Simulation summary

At the r²SCAN level, intermetallic Cr3Pt (Pm-3n) shows a DOS at EF with SOC of 0.62 per eV per atom and an atomization energy per atom with SOC of 4.05 eV per atom. According to r²SCAN, intermetallic Sr2InSn (P4/mmm) has a DOS at EF with SOC of 0.44 per eV per atom. According to r²SCAN, BaRhNp2S4 (barium rhodium neptunium sulfide) (Cmcm) has a DOS at EF with SOC of 0.39 per eV per atom. At the r²SCAN level, intermetallic Y3RhAu2Zn3 (P-62m) shows a DOS at EF with SOC of 0.75 per eV per atom.